Simulation summary

Q: What does r2SCAN give for Ir$_2$BeSi [Fm$\bar{3}$m]?
A: The cell volume (Z = 4) is 189.1 Å³.

Q: What does r2SCAN+rVV10 give for TlI3 [Pnma]?
A: The unit cell volume (16 atoms) is 630.4 Å³ and the volume per atom is 39.40 Å³.

Task: estimate the r2SCAN+rVV10 result for ordered Ta$_{0.5}$Nb$_{0.5}$P [Pmm2].
Answer: unit-cell volume (4 atoms) 63.25 Å³ and volume per atom 15.81 Å³

Task: estimate the r2SCAN result for Y2AgIn3 [Pmm2].
Answer: unit-cell volume 146.3 Å³ and number of atoms in the cell 6

Q: What does r2SCAN give for ThPt3 [Cmcm]?
A: The conventional cell volume (Z = 4) is 316.3 Å³.

Task: estimate the PBEsol result for RbNaLi$_2$Te$_2$ [P4mm].
Answer: volume of the unit cell 175.8 Å³, number of formula units Z 1 and volume per atom 29.30 Å³

Task: estimate the LDA result for MoReTe$_4$ [P$\bar{6}$m2].
Answer: unit cell volume 142.2 Å³ and number of formula units Z 1

Task: estimate the r2SCAN+D3(BJ) result for C5H8Se3 [C2/c].
Answer: cell volume V 823.6 Å³, number of formula units Z 4 and volume per atom 12.87 Å³